Ta2CO [P3m1] was studied in GGA-PBEsol, where its direction-averaged ρλ equals 52.76 10⁻¹⁶ Ω m², its resistivity–mean free path product in the basal plane equals 45.71 10⁻¹⁶ Ω m², its ρλ figure of merit for c-axis transport equals 76.29 10⁻¹⁶ Ω m², its Poisson's ratio from the Hill-averaged bulk and shear moduli equals 0.371, its polycrystalline longitudinal sound velocity equals 5.022 km s⁻¹ and its transverse wave speed cT in a polycrystalline solid equals 2.273 km s⁻¹.

Within GGA-PBEsol, La2InSi [P4/mmm, tetragonal] is found to have a direction-averaged ρλ of 17.84 10⁻¹⁶ Ω m², a resistivity–mean free path product in the basal plane of 17.66 10⁻¹⁶ Ω m², a ρλ figure of merit for c-axis transport of 18.23 10⁻¹⁶ Ω m², a Poisson's ratio from the Hill-averaged bulk and shear moduli of 0.287, a polycrystalline longitudinal sound velocity of 3.955 km s⁻¹ and a transverse wave speed cT in a polycrystalline solid of 2.160 km s⁻¹.